Computed values

orthorhombic AlIn3AsBi3 in Pmm2 was studied in r2SCAN, where its mean distance from In to its 4 nearest neighbours equals 2.861 Å.